Simulation summary

| Crystal | Symmetry | System | Theory | Remark | Result |
|---|---|---|---|---|---|
| tetragonal CsRb2CdH5 | #140 | cesium interstitial (Cs_i) | r2SCAN with HSE06 band edges | - | number of unpaired electrons in the +1 charge state 0.00; number of unpaired electrons in the 0 charge state 1 |
| monoclinic ZrO2 | - | carbon substituting for oxygen (C_O), 4e Wyckoff site, (x, y, z) = (0.05, 0.76, 0.02) | r2SCAN with HSE06 band edges | - | number of unpaired electrons in the +4 charge state 0.00; number of unpaired electrons in the +3 charge state 1; number of unpaired electrons in the +2 charge state 0.00; number of unpaired electrons in the +1 charge state 1; number of unpaired electrons in the -1 charge state 1; number of unpaired electrons in the -2 charge state 0.00 |
| tetragonal SrSnO3 | I4/mcm | Sn vacancy | r2SCAN with HSE06 band edges | - | number of unpaired electrons in the +3 charge state 1; number of unpaired electrons in the +2 charge state 0.00; number of unpaired electrons in the +1 charge state 1; number of unpaired electrons in the 0 charge state 0.00; number of unpaired electrons in the -1 charge state 1 |
| monoclinic Ca2P2S6 | #14 | bromine substituting for sulfur (Br_S), 4e Wyckoff site, (x, y, z) = (0.38, 0.01, 0.76) | r2SCAN with HSE06 band edges | - | number of unpaired electrons in the +1 charge state 0.00; number of unpaired electrons in the 0 charge state 1; number of unpaired electrons in the -1 charge state 0.00 |
| beta-Ga2O3 | C2/m | As on O's site, site 4i at 0.5 0 0.76 | r2SCAN with HSE06 band edges | further charges may be stable | number of unpaired electrons in the +3 charge state 0.00; number of unpaired electrons in the +1 charge state 0.00; number of unpaired electrons in the 0 charge state 1; number of unpaired electrons in the -1 charge state 0.00 |
| ZnTe | F-43m | interstitial Cr | r2SCAN+rVV10 with HSE06 band edges | - | number of unpaired electrons in the +2 charge state 4; number of unpaired electrons in the +1 charge state 5 |
| trigonal Mg2Al2S5 | #164 | sulfur on the aluminum site (S_Al) | r2SCAN+rVV10 with HSE06 band edges | - | number of unpaired electrons in the +1 charge state 0.00; number of unpaired electrons in the 0 charge state 1; number of unpaired electrons in the -1 charge state 0.00; number of unpaired electrons in the -2 charge state 1; number of unpaired electrons in the -3 charge state 0.00 |
| ilmenite-type CaSnO3 | - | calcium on the tin site (Ca_Sn) | r2SCAN with HSE06 band edges | further charges may be stable | number of unpaired electrons in the 0 charge state 0.00; number of unpaired electrons in the -1 charge state 1; number of unpaired electrons in the -2 charge state 0.00 |
| cubic Ga8SbAs7 | #216 | arsenic interstitial (As_i) | r2SCAN with HSE06 band edges | - | number of unpaired electrons in the +1 charge state 0.00; number of unpaired electrons in the 0 charge state 1; number of unpaired electrons in the -1 charge state 0.00 |
| orthorhombic NaLaGa4S8 | #70 | zirconium substituting for lanthanum (Zr_La), on the 8a site, fractional coordinates 0.12, 0.12, 0.12 | r2SCAN with HSE06 band edges | - | number of unpaired electrons in the +1 charge state 0.00; number of unpaired electrons in the 0 charge state 1 |
| 4H-SiC | P63mc | interstitial W | r2SCAN with HSE06 band edges | - | number of unpaired electrons in the +4 charge state 0.00; number of unpaired electrons in the +3 charge state 1; number of unpaired electrons in the +1 charge state 1; number of unpaired electrons in the 0 charge state 0.00 |
| monoclinic ScGa3N4 | #8 | scandium vacancy (V_Sc) | r2SCAN with HSE06 band edges | further charges may be stable | number of unpaired electrons in the +3 charge state 0.00; number of unpaired electrons in the +2 charge state 1; number of unpaired electrons in the +1 charge state 0.00; number of unpaired electrons in the 0 charge state 3; number of unpaired electrons in the -1 charge state 2; number of unpaired electrons in the -2 charge state 1 |
| C11H13ClN2O2 | P21 | N vacancy, site 2a at 0.15 0.18 0.61 | r2SCAN+rVV10 with HSE06 band edges | further charges may be stable | number of unpaired electrons in the 0 charge state 1; number of unpaired electrons in the -1 charge state 0.00 |
| tetragonal Al2SbAs | #115 | arsenic interstitial (As_i) | r2SCAN+rVV10 with HSE06 band edges | - | number of unpaired electrons in the +2 charge state 1; number of unpaired electrons in the +1 charge state 0.00; number of unpaired electrons in the 0 charge state 1; number of unpaired electrons in the -1 charge state 0.00 |
| β-La2WO6 | - | oxygen vacancy (V_O), on the 4a site, fractional coordinates 0.17, 0.3, 0.25 | r2SCAN with HSE06 band edges | further charges may be stable | number of unpaired electrons in the +2 charge state 0.00; number of unpaired electrons in the +1 charge state 1; number of unpaired electrons in the 0 charge state 0.00 |
| cubic CeO2 | - | interstitial cobalt (Co_i) | r2SCAN with HSE06 band edges | further charges may be stable | number of unpaired electrons in the +4 charge state 1; number of unpaired electrons in the +2 charge state 3 |
| monoclinic S2I2O11 | #14 | interstitial lithium (Li_i) | r2SCAN+rVV10 with HSE06 band edges | further charges may be stable | number of unpaired electrons in the +1 charge state 0.00; number of unpaired electrons in the 0 charge state 1 |
| rhombohedral Sr7Zr(BO3)6 | #148 | nitrogen substituting for oxygen (N_O), on the 18f position with (x, y, z) = (0.04, 0.16, 0.38) | r2SCAN with HSE06 band edges | - | number of unpaired electrons in the +1 charge state 0.00; number of unpaired electrons in the 0 charge state 1; number of unpaired electrons in the -1 charge state 0.00 |
| tetragonal BaZrN2 | #129 | barium on the zirconium site (Ba_Zr) | r2SCAN with HSE06 band edges | - | number of unpaired electrons in the -1 charge state 1; number of unpaired electrons in the -2 charge state 0.00 |
| orthorhombic AgVO3·H2O | #62 | hydrogen interstitial (H_i) | r2SCAN+rVV10 with HSE06 band edges | - | number of unpaired electrons in the +1 charge state 0.00; number of unpaired electrons in the 0 charge state 1 |
| Li4SeO5 | C2/c | C on O's site, site 8f at 0.09 0.18 0.93 | r2SCAN with HSE06 band edges | further charges may be stable | number of unpaired electrons in the +2 charge state 0.00; number of unpaired electrons in the +1 charge state 1; number of unpaired electrons in the 0 charge state 0.00 |
| Y2Se3 | Fddd | Se vacancy, site 16e at 0.37 0.12 0.12 | r2SCAN+rVV10 with HSE06 band edges | further charges may be stable | number of unpaired electrons in the +2 charge state 0.00; number of unpaired electrons in the +1 charge state 1 |
| 9R-BaSiO3 | - | aluminum substituting for silicon (Al_Si), Wyckoff position 6c at (0, 0, 0.38) | r2SCAN with HSE06 band edges | further charges may be stable; Its formation energy is below zero at every Fermi level, so either the crystal takes up this defect in bulk, or a competing phase that would limit it isn't listed | number of unpaired electrons in the 0 charge state 1; number of unpaired electrons in the -1 charge state 0.00 |
| chalcopyrite AgGaSe2 | - | selenium interstitial (Se_i) | r2SCAN+rVV10 with HSE06 band edges | - | number of unpaired electrons in the +1 charge state 1; number of unpaired electrons in the 0 charge state 0.00 |
| tetragonal CuInSiS4 | #82 | aluminum substituting for silicon (Al_Si) | r2SCAN with HSE06 band edges | - | number of unpaired electrons in the 0 charge state 1; number of unpaired electrons in the -1 charge state 0.00 |
| MgCd2Se2S | Cmc21 | Mg vacancy | r2SCAN+rVV10 with HSE06 band edges | - | number of unpaired electrons in the +2 charge state 0.00; number of unpaired electrons in the 0 charge state 0.00; number of unpaired electrons in the -1 charge state 1; number of unpaired electrons in the -2 charge state 0.00 |
| hexagonal Y3CuGeS7 | #173 | zirconium substituting for yttrium (Zr_Y) | r2SCAN with HSE06 band edges | - | number of unpaired electrons in the +1 charge state 0.00; number of unpaired electrons in the 0 charge state 1; number of unpaired electrons in the -3 charge state 0.00 |
| orthorhombic BaAl4O7 | #31 | barium vacancy (V_Ba) | r2SCAN with HSE06 band edges | - | number of unpaired electrons in the -1 charge state 1; number of unpaired electrons in the -2 charge state 0.00 |
| tetragonal BaSr4Au2O8 | #139 | nitrogen substituting for oxygen (N_O) | r2SCAN with HSE06 band edges | - | number of unpaired electrons in the +1 charge state 2; number of unpaired electrons in the 0 charge state 1; number of unpaired electrons in the -1 charge state 0.00 |
| AgMgAsO4 | I-4 | Ag vacancy | r2SCAN with HSE06 band edges | further charges may be stable | number of unpaired electrons in the 0 charge state 1; number of unpaired electrons in the -1 charge state 0.00 |
| CsCdBr3 | P63/mmc | Cd on Cs's site | r2SCAN+rVV10 with HSE06 band edges | - | number of unpaired electrons in the +1 charge state 0.00; number of unpaired electrons in the 0 charge state 1; number of unpaired electrons in the -1 charge state 0.00 |
| monoclinic Sr5Ge2N6 | #15 | vanadium substituting for germanium | r2SCAN with HSE06 band edges | further charges may be stable | number of unpaired electrons in the +1 charge state 0.00; number of unpaired electrons in the 0 charge state 1 |